Calculated properties

[r2SCAN+U] monoclinic Bi5Fe2O12 in C2/m, Vac_Bi^0 defect, 4i, frac. coords. 0.31 0 0.15, μ_Bi at the Bi-rich limit (remark: Another defect let the crystal relax to a form that is 2 meV per atom lower, so the crystal is unstable at 0 K): change in total magnetic moment = 3 Bohr magnetons
[r2SCAN+U] monoclinic Ni2O7V2 in P21/c, Va_V^0 defect, 4e site (0.36, 0.74, 0.03), under V-rich conditions: change in total magnetic moment = 1 Bohr magnetons